First-principles data

When trigonal YCuSeS (space group No. 156) is calculated with DFT-r2SCAN, the volume of the unit cell (4 atoms) is 87.24 Å³.
When monoclinic Zr₂AsPTeSe (space group No. 8) is calculated with MS-B86bl, the cell volume V is 252.3 Å³ and the number of formula units Z is 2.
We ran DFT-PBEsol on trigonal HfZrTiN₃ (space group No. 156) and found that its unit cell volume (Z = 2) is 131.1 Å³.
We ran DFT-PBEsol on tetragonal Cu₂AlFeS₄ (space group No. 82) and found that its unit-cell volume is 285.0 Å³ and its number of formula units Z is 2.
We ran r2SCAN+D3(BJ)-ATM on BaVSn2F8 (space group P-1) and found that its unit cell volume is 192.2 Å³ and its number of formula units Z is 1.
We ran SevenNet-0 (machine-learned potential) on ZrTiO4 (space group Pc) and found that its cell volume is 136.0 Å³ and its number of atoms in the cell is 12.
When antifluorite Mg₂Sn (space group No. 225) is calculated with PET-OMat-S (machine-learned potential), the volume of the conventional unit cell (Z = 4) is 315.1 Å³.
We ran TM on monoclinic La₄Ru₄AlGa (space group No. 5) and found that its unit-cell volume is 431.1 Å³ and its number of formula units Z is 2.
When cubic OsGa (space group No. 221) is calculated with DFT-PBEsol, the conventional cell volume (Z = 1) is 27.39 Å³.
We ran DFT-PBEsol on trigonal Al₂B₂N₃Sb (space group No. 156) and found that its unit-cell volume is 88.67 Å³ and its number of atoms in the cell is 8.
When Ga2TeSe (space group P3m1) is calculated with PET-OMat-S+D3(BJ) (machine-learned potential), the unit cell volume is 216.4 Å³ and the number of formula units Z is 2.
We ran DFT-r2SCAN on rhombohedral Mg₅OsP₂H₆ (space group No. 166) and found that its unit cell volume (hexagonal axes) is 519.1 Å³ and its number of atoms in the cell is 42.
We ran DFT-PBEsol on orthorhombic Os₂Si₃ (space group No. 60) and found that its cell volume is 556.4 Å³, its number of formula units Z is 8 and its volume per atom is 13.91 Å³.
When CH6N4O4 (space group P21/c) is calculated with PET-MAD-S 1.6+D3(BJ) (machine-learned potential), the unit cell volume is 515.9 Å³ and the number of formula units Z is 4.
When SrCa (space group P4/mmm) is calculated with PBEsol+U, the volume of the conventional unit cell is 92.22 Å³ and the number of formula units Z is 1.
When tetragonal Mg₂Ru₃PdSn₂ (space group No. 115) is calculated with DFT-r2SCAN, the conventional cell volume (8 atoms) is 125.7 Å³.